## AgCd2AlS4 (I-42m)
time-dependent r2SCAN results
position of the main maximum of −Im(1/ε) in TD-DFT: 17.4 eV